Calculated properties

r2SCAN gives orthorhombic Sr3RhZn (Pmmn, #59) an unscreened free-electron (Drude) plasma energy of 3.12 eV, a minimum Drude plasma frequency over polarization directions of 2.44 eV, a lowest-energy plasmon of 6.05 eV, a −Re(ε)/Im(ε) at a wavelength of 633 nm of 0.11, a solar absorptance of an opaque sample of 45 % and a luminous transmittance of a 10 nm thick film of 33 %.
PBEsol predicts that NbCrPt6 (P4/mmm) has a DOS near E_F (about ±0.2 eV) of 0.796 states/eV per atom, a spin polarization P close to the Fermi level of 63.47 % and a maximum local spin moment of 2.951 Bohr magnetons.
HSE06 gives tetragonal V2CoIr9 (P4/mmm, #123) a calculated band gap E_g of 0.00 eV.
r2SCAN+rVV10 predicts that tetragonal Rb2Hg2CrBr4 (I4/mmm, #139) has a net magnetic moment μ of 0.00 μ_B/atom.